Crystal  Symmetry  Method  Result
ζ-MnZn13  -  r2SCAN  elastic constant (C44) 36.7 GPa; elastic constant (C55) 40.6 GPa; elastic constant (C66) 50.6 GPa; elastic constant (C15) -9.5 GPa
Sr2CoN2  C2/m  r2SCAN  elastic constant (C46) -2.3 GPa
Zr2Cu2Zn15  R-3m  r2SCAN  elastic constant (C11) 210 GPa; elastic constant (C12) 79.5 GPa; elastic constant (C13) 63.2 GPa; elastic constant (C33) 213 GPa; elastic constant (C44) 63.7 GPa; elastic constant (C14) -2.6 GPa
Ca2HgAs2  Cmc21  r2SCAN+rVV10  elastic constant (C11) 125 GPa; elastic constant (C12) 40.5 GPa; elastic constant (C13) 27.5 GPa; elastic constant (C22) 85.9 GPa; elastic constant (C23) 36.7 GPa; elastic constant (C33) 48.5 GPa